Formula & Space group & System & Method & Remark & Result \\
\hline
Li$_{3}$AlGeO$_{5}$ & Pna2$_{1}$ & - & r²SCAN + SOC & - & magnitude of the valence-band spin splitting 0.00 meV; conduction-band spin splitting 0.00 meV \\
double perovskite Ba$_{2}$InNbO$_{6}$ & - & - & r²SCAN+rVV10 & - & bulk elastic modulus 162 GPa \\
rock salt InAs & Fm-3m & - & GFN1-xTB (tight binding) & - & C$_{11}$ 281.9 GPa; C$_{12}$ 0.53 GPa; C$_{44}$ -8.50 GPa \\
Zr$_{5}$C$_{4}$O & Immm & - & DFT (r2SCAN) & - & imaginary part of the dielectric constant due to interband transitions at 0.5 eV 34; imaginary part of the dielectric constant due to interband transitions at 0.75 eV 22; imaginary part of the dielectric constant due to interband transitions at 1 eV 17; imaginary part of the dielectric constant due to interband transitions at 1.25 eV 12; imaginary part of the dielectric constant due to interband transitions at 1.5 eV 8.4; imaginary part of the dielectric constant due to interband transitions at 2 eV 5.3 \\
Pd$_{4}$InAl$_{3}$ & R3 & - & DFT (r2SCAN) & - & 15 component of the elastic stiffness tensor in Voigt notation -4.2 GPa \\
Ni$_{3}$Rh & Pm-3m & - & DFT (r2SCAN) & - & mean atomic volume 11.5 A^3/atom \\
Al(100) [Fm-3m]/HgPo(100) [Fm-3m] & - & - & r²SCAN+rVV10 & - & work of separation (WoS) 1.09 J m⁻²; shortest interfacial contact distance 2.71 Å; contact potential across the interface -0.486 eV \\
Pt$_{2}$Cu$_{3}$Ga$_{8}$ & Cmmm & - & DFT (r2SCAN) & - & Fermi-level DOS projected onto Pt 5d orbitals (per eV per Pt atom) 0.18; Fermi-level DOS projected onto Cu 3d orbitals (per eV per Cu atom) 0.099; Fermi-level DOS projected onto Ga 4s orbitals (per eV per Ga atom) 0.070; Fermi-level DOS projected onto Ga 4p orbitals (per eV per Ga atom) 0.29 \\
Sc$_{6}$Te$_{2}$S & C2/m & - & DFT (r2SCAN) & - & 46 component of the elastic stiffness tensor in Voigt notation -9.4 GPa \\
Sc$_{2}$O$_{2}$S(0001) [P6$_{3}$/mmc]/4H SiC(0001)A interface & - & - & r²SCAN+rVV10 with HSE06 band edges & - & valence band offset (film relative to the substrate) -0.75 eV; conduction band offset (film relative to the substrate) -0.65 eV \\
rutile GeO2 & P42/mnm & self-trapped electron & DFT (r2SCAN) & no self-trapped carrier was found & stabilisation energy of the self-trapped state 0.00 eV \\
Ba2MnF7 & Cc & - & r²SCAN+U & - & calculated density 4.95 g cm⁻³; decomposition energy (negative if stable) -3 meV per atom \\
U$_{2}$PS & R-3m & - & DFT (r2SCAN) & - & R(450 nm) 29 %; R(550 nm) 30 %; R(633 nm) 37 %; R(650 nm) 38 % \\
MoSiP$_{3}$O$_{11}$ & R-3c & - & r²SCAN+U & - & bulk elastic modulus 46 GPa \\
Cu$_{8}$Sn & I4/mmm & (100) surface plane, 7.8 Å thick layer & hybrid DFT (HSE06) & - & calculated VBM–CBM gap 0.00 eV \\
HfRhAu$_{2}$ & P4/nmm & - & DFT (r2SCAN) & - & 11 component of the elastic stiffness tensor in Voigt notation 231 GPa; 12 component of the elastic stiffness tensor in Voigt notation 141 GPa; 13 component of the elastic stiffness tensor in Voigt notation 158 GPa; 33 component of the elastic stiffness tensor in Voigt notation 225 GPa; 44 component of the elastic stiffness tensor in Voigt notation 81.8 GPa; 66 component of the elastic stiffness tensor in Voigt notation 73.0 GPa \\
Tl$_{2}$BeSnTe$_{4}$ & I-42m & - & r²SCAN + SOC & - & magnitude of the valence-band spin splitting 0.00 meV; conduction-band spin splitting 230 meV \\
BaCrO4 & Pnma & holes & HSE06 + SOC & - & maximum PF/τ at room temperature 12 ×10¹⁰ W/(m K² s); maximum PF/τ at 600 K 17 ×10¹⁰ W/(m K² s); maximum PF/τ at 900 K 18 ×10¹⁰ W/(m K² s) \\
single-layer ZrNCl supported on PdTe$_{2}$ & - & - & r²SCAN+rVV10 & - & unrelaxed W$_{sep}$ 0.214 J m⁻²; interfacial spacing 3.538 Å; WF of the contact 4.788 eV; vacuum-level shift ΔE$_{vac}$ upon sheet adsorption 0.017 eV \\
InSnSb$_{2}$ & Cmmm & - & DFT-PBEsol & without LO-TO splitting & highest phonon wavenumber at q = 0 (without LO–TO splitting) 136 cm⁻¹ \\
Cd$_{2}$ZnWO$_{6}$ & P2$_{1}$/c & Sb$_{\mathrm{Zn}}$, substitution level 1/4 & hybrid DFT (HSE06) & doubtful & calculated largest energy gap near the Fermi level 1.270 eV \\
K$_{2}$Mg$_{3}$S$_{4}$ & P2/c & - & r²SCAN+rVV10 & - & ⟨V$_{Bader}$⟩(K) 22.4 Å^3; ⟨V$_{Bader}$⟩(Mg) 6.2 Å^3; ⟨V$_{Bader}$⟩(S) 39.8 Å^3 \\
Au3SnBi & P21/c & - & DFT (r2SCAN) & - & mean atomic volume 23.0 A^3/atom \\
TlIn3Br8 & C2/m & - & r²SCAN+rVV10 & - & hole effective mass at 19° from the a* axis 2.8 m_0; hole effective mass at 19° from the c axis 5.0 m_0; b-axis hole mass m$_{h}$,b 7.2 m_0 \\
SiBiP & P3m1 & - & r²SCAN+rVV10 & - & 11 component of the elastic stiffness tensor in Voigt notation 149 GPa; 12 component of the elastic stiffness tensor in Voigt notation 45.5 GPa; 13 component of the elastic stiffness tensor in Voigt notation 2.0 GPa; 33 component of the elastic stiffness tensor in Voigt notation 52.6 GPa; 44 component of the elastic stiffness tensor in Voigt notation 3.8 GPa; 14 component of the elastic stiffness tensor in Voigt notation 0.1 GPa \\
Sr$_{7}$CaPt$_{2}$O$_{12}$ & R32 & (10-11) surface plane, top layer Sr, then O, from the bulk band edges & hybrid DFT (HSE06) & - & surface electron affinity χ 0.62 eV \\
MgNi2P & Pnma & - & PBEsol+DMFT at 600 K with a fixed double counting & - & DMFT magnetic-ion character of the band-edge states (lesser of the two edge values, 0 if there is no gap or a broad band defines it) 0.00 % \\
bulk Janus 3R-MoSeS & - & Nb$_{\mathrm{Mo}}$ & r²SCAN+rVV10 with HSE06 band edges & - & acceptor ionization energy (0/-) 0.08 eV; (0/-) thermodynamic transition level below the conduction band edge 1.29 eV \\
ScNbSi & P4/nmm & - & rSCAN & - & density of states N(E) averaged over approximately E$_{F}$ ± 0.4 eV 0.730 states/eV per atom \\
Al$_{7}$BN$_{8}$ & Cm & N$_{\mathrm{B}}$ & hybrid DFT (HSE06) & - & E$_{ZPL}$ (electron capture, initial charge 0) 3.12 eV; d$_{FC}$ (electron capture, initial charge state 0) 2.86 eV; ⟨ħω⟩ (e⁻ capture, initial q = 0) 36 meV; lower bound on the Huang–Rhys factor S for electron capture in charge state 0 78.4; classical ΔE$_{b}$ for nonradiative electron capture at charge 0 0.01 eV \\
MgMn$_{4}$Si$_{8}$O$_{22}$ & P1 & - & r²SCAN+U & - & Pugh's ratio B/G 1.78; compressional wave velocity 6.51 km/s; speed of sound (transverse waves) 3.69 km/s; average speed of sound 4.11 km/s; θ$_{D}$ 538 K; minimum phonon thermal conductivity 1.5 W m⁻¹ K⁻¹ \\
MgHfSn$_{2}$ & R-3m & - & DFT (r2SCAN) & - & plasma energy 5.90 eV; r.m.s. Fermi speed 9.13 ×10⁵ m/s; bulk resistivity × electron mean free path 13.8 ×10⁻¹⁶ Ω m²; lowest free-carrier plasma energy 2.46 eV; largest principal value of ω$_{p}$ 7.02 eV; ρ$_{0λ}$ along the best axis 10.1 ×10⁻¹⁶ Ω m² \\